Computed values

formula	symmetry	functional	remark	result
TlSe-type In₀.₅Ga₀.₅Te	-	r2SCAN meta-GGA	-	volume of the conventional unit cell 494.6 Å³; number of atoms in the cell 16
Rb₃YI₆	R3̄	DFT (PBEsol)	-	cell volume V (hexagonal axes) 1480 Å³; number of atoms in the cell 30
Ag6Zn3Ga2	P-1	r2SCAN meta-GGA	-	conventional cell volume 180.3 Å³; number of formula units Z 1
C14H9ClN4O5S	P-1	r2SCAN+rVV10	-	unit cell volume 726.9 Å³; number of atoms in the cell 68; volume per atom 10.69 Å³
Tl₂ThUO₆	Fm3̄m	r2SCAN+U	-	unit cell volume (40 atoms) 685.2 Å³
MgSiO3	Pbca	r2SCAN meta-GGA	-	cell volume V (Z = 16) 831.2 Å³
SrTl₂Sb₂	R3̄m	DFT (PBEsol)	-	unit cell volume (hexagonal axes) 523.5 Å³; number of formula units Z 3
ZrW₂O₈	P3̄m1	rVV10	doubtful: it relaxed to a cell whose proportions differ from the given one's by over 8%	cell volume V (11 atoms) 176.8 Å³
HfCrPd₆	P4/mmm	DFT (PBEsol)	-	volume of the conventional unit cell 118.7 Å³; number of formula units Z 1
MgGeTeO6	P42nm	r2SCAN meta-GGA	-	cell volume (Z = 2) 185.0 Å³
NaCuHgSnSe₄	I4̄	SOGGA	-	unit cell volume 426.8 Å³; number of formula units Z 2
KLaCu2Sb2S6	Pmn21	r2SCAN+rVV10	-	unit cell volume 541.4 Å³; number of formula units Z 2
RbTiCl₃	P6̄m2	r2SCAN+rVV10	-	unit cell volume (Z = 2) 247.7 Å³
Ir₂PtAl₃	P4/mmm	r2SCAN meta-GGA	-	volume of the conventional unit cell (6 atoms) 82.85 Å³
Au₆Ga	R3̄	HSE06 hybrid DFT	-	cell volume (hexagonal axes, 21 atoms) 366.4 Å³; volume per atom 17.45 Å³
CuNi₄O₅	C2/m	r2SCAN+U+rVV10	-	unit-cell volume 182.4 Å³; number of formula units Z 2; volume per atom 9.120 Å³
Ti₂CrN₃	C2/m	DFT (PBE)	-	unit cell volume (12 atoms) 112.0 Å³
Cs₄MnPd₃F₁₂	R3̄m	PBE+U	-	cell volume (hexagonal axes, Z = 3) 1114 Å³
SrGe₄O₉	C2	r2SCAN+rVV10	-	unit cell volume 347.7 Å³; number of atoms in the cell 28
Ge₂CO₆	C222	DFT (PBE)	-	cell volume V 238.9 Å³; number of formula units Z 2
TaNbSb2O10	Pm	PET-OMAD-S (machine-learned potential)	-	conventional cell volume (14 atoms) 193.8 Å³
AlB2-type HfB2	P6/mmm	r2SCAN meta-GGA	-	cell volume 29.57 Å³; number of formula units Z 1; volume per atom 9.858 Å³
Al₃V₃Si₂B₂O₁₆	P1	HSE06 hybrid DFT	-	unit cell volume 222.6 Å³; number of formula units Z 1
CsRb₅Mg₅Br₂Cl₁₄	I4mm	r2SCAN+rVV10	-	unit cell volume 1408 Å³; number of atoms in the cell 54